compound; symmetry; functional; unit cell volume (Z = 2) [Å³]
Al4Cu2AsPSe4; C222, orthorhombic; PET-OMAD-S (machine-learned potential); 512.7